Calculated properties

We ran vdW-DF on B2NP in P-6m2, hexagonal and found that its conventional cell volume (Z = 1) is 55.15 Å³.

When WAl3 in I4/mmm, tetragonal is calculated with GGA-PBEsol, the cell volume V (8 atoms) is 119.3 Å³.

We ran GGA-PBE on LaLuH6 in R-3m and found that its volume of the conventional unit cell (hexagonal axes) is 222.9 Å³, its number of formula units Z is 3 and its volume per atom is 9.289 Å³.

We ran r²SCAN on body-centered cubic germanium in Im-3m, cubic and found that its unit cell volume is 37.38 Å³, its number of atoms in the cell is 2 and its volume per atom is 18.69 Å³.